DFT results

compound  space group  functional  result
BaYMn2O6  Pmma  PBE  ρ 6.16 g cm⁻³; energy relative to competing phases 92 meV/atom; cohesion energy 5.66 eV atom⁻¹; density of states at the Fermi level 0.12 per eV per atom
CaBi2Te4  No. 166  r2SCAN+rVV10  ρ 6.67 g cm⁻³; cohesion energy 3.19 eV atom⁻¹